FrCsAgTlCl6 (space group F-43m)
functional: PBEsol+SOC
E_form: -1.27 eV per atom

TlSe3Cl (space group R3m)
functional: r2SCAN
⟨dNN⟩: 2.629 Å
lattice parameter along the a axis: 7.631 Å
unit-cell edge length c: 9.654 Å
Se-site bond distance averaged over the first neighbor shell: 2.393 Å

wurtz-kesterite Li2ZnSnSe4
functional: r2SCAN
Pugh ratio (K/G): 2.14
vl: 3.64 km/s
transverse sound velocity: 1.95 km/s
average sound speed v_avg: 2.18 km/s
θD: 222 K
κph,min: 0.49 W/mK

thallium indium titanium oxide TlInTi2O7 (space group C2)
functional: HSE06
remark: doubtful: it includes the strain energy of another functional's geometry
alloy formation enthalpy from the C2/m parent compounds In2Ti2O7 and Tl2Ti2O7: -0.355 meV per atom

ZrNiGa intermetallic (space group P-62m)
functional: r2SCAN
shear modulus μ: 84 GPa
elastic modulus (E): 214 GPa

barium arsenide Ba5As3 (space group P63/mcm)
functional: r2SCAN+rVV10
remark: has imaginary modes; may be too low, without LO-TO splitting
phonon cut-off frequency ν_max: 163 cm^-1

MgMoO4·H2O (space group P-1), Mg interstitial, Δμ at the growth limit of lowest defect ΔHf
functional: r2SCAN with HSE06 band edges
remark: further charges may be stable
defect formation energy at mid-gap: 1.59 eV

mercury beryllium telluride Hg2BeTe3 (space group Cmc21)
functional: r2SCAN and r2SCAN+rVV10
remark: signs depend on the cell's orientation
linear electrooptic coefficient r33 (ionic term): -4.00 pm/V
linear electrooptic coefficient r13 (ionic term): 3.14 pm/V
linear electrooptic coefficient r23 (ionic term): 2.41 pm/V
linear electrooptic coefficient r51 (ionic term): 1.79 pm/V
linear electrooptic coefficient r42 (ionic term): 1.35 pm/V

SrNiCu2Ga4 intermetallic (space group R-3m), Ni-site Pd, substitution level 1/4
functional: r2SCAN+rVV10
density of states within about 0.4 eV of the Fermi energy: 0.332 states/eV per atom

bismuth rhodium titanium oxide BiRhTiO6 (space group P312), 300 K
functional: r2SCAN
median mean free path (MFP) of heat-conducting phonons: 34 nm
median group speed of heat-conducting phonon modes: 2.8 km/s
median lifetime of heat-carrying phonons: 11 ps

C6H14O5 (space group P21)
functional: r2SCAN+rVV10
⟨q_Bader⟩(C): 0.42 e
⟨q_Bader⟩(H): 0.25 e
⟨q_Bader⟩(O): -1.20 e

AlCoRhNi intermetallic (space group Pmmm)
functional: HISS
remark: doubtful: it relaxed to a cell whose proportions differ from the given one's by over 8%
density of states within about 0.2 eV of the Fermi energy: 0.247 states/eV per atom
degree of spin polarisation around EF: -34.40 %
Voigt–Reuss–Hill shear modulus: 70.28 GPa
Young's modulus (Voigt–Reuss–Hill average): 184.6 GPa
maximum local spin moment: 2.102 μ_B
Hill-averaged Poisson ratio: 0.313

Y2PtAuIn4 intermetallic (space group Amm2)
functional: r2SCAN
number of 5s electrons per indium atom in filled states: 1.1
centre of gravity of the occupied In 5s states with respect to the Fermi energy: -6.36 eV
number of 5p electrons per indium atom in filled states: 2.3
centre of gravity of the occupied In 5p states with respect to the Fermi energy: -3.26 eV

Zr10Co5Ir4CuSn2Bi8 (space group P-4), temperature: 900, bands: hse06, carriers: electrons, doping: 19
functional: strained cells' levels (r2SCAN, without spin-orbit coupling)
electron DP constant: 0.7 eV

copper gold fluoride CuAuF4 (space group P-1), 300 K
functional: r2SCAN
lattice thermal conductivity (κl) along [100]: 0.92 W/mK
b-direction phonon thermal conductivity kph: 1.3 W/mK
phonon thermal conductivity parallel to c: 2.0 W/mK

titanium vanadium oxide TiVO4 (space group C2/m), (001) facet, O-terminated, with VO beneath
functional: r2SCAN+U
occupied surface-state level above the bulk VBM: 0.46 eV
direction-averaged surface stress (tensile positive): 0.9 N/m

Ta7In (space group Cmmm), Hg substituting for In, 25% Hg
functional: HSE06
density of states within about 0.4 eV of the Fermi energy: 0.629 states/eV per atom

CeMoO4Cl (space group Pc)
functional: MS2
calculated smallest direct gap: 0.68 eV

La2AuGa7 intermetallic (space group P4mm)
functional: r2SCAN
N(EF): 0.27 per eV per atom

CrFeRu2 (space group P4/mmm)
functional: r2SCAN
m(Cr): -2.62 μ_B
m(Fe): 2.76 μ_B
m(Ru): 0.42 μ_B

lanthanum indium sulfide La3InS6 (space group P21212)
functional: r2SCAN
remark: signs depend on the cell's orientation
electro-optic tensor element r63: 1.27 pm/V
electro-optic tensor element r41: 0.17 pm/V
electro-optic tensor element r52: 0.12 pm/V

magnesium zinc selenide MgZn3Se4 (space group I-42m), Zn vacancy defect, 4d site at (0, 0.5, 0.25), at the chemical potential limit giving the lowest defect formation energy
functional: r2SCAN with HSE06 band edges
remark: further charges may be stable
defect formation energy at mid-gap: 1.36 eV

sinoite (Si2ON2)
functional: r2SCAN
largest electro-optic tensor element rij: 0.54 pm/V
max. electro-optic FOM (n³r): 3.17 pm/V
maximum electro-optic figure of merit n³r/ε (ε along the field): 0.50 pm/V

La8Ge5Sb (space group I-4)
functional: HSE06
density of states within about 0.4 eV of the Fermi energy: 0.515 states/eV per atom